1. orthorhombic SiSeS [Pmmn]: rev-vdW-DF2 volume of the unit cell (Z = 2) 136.0 Å³
2. tetragonal ZnNi₄Sr₂As₃ [P4̄m2]: r²SCAN unit cell volume 169.6 Å³, number of atoms in the cell 10
3. tetragonal SbSeO [I4/mmm]: mBEEF volume of the conventional unit cell 230.3 Å³, number of atoms in the cell 12
4. rhombohedral BiSb₇ [R3m]: LDA unit-cell volume (hexagonal axes) 731.0 Å³, number of formula units Z 3, volume per atom 30.46 Å³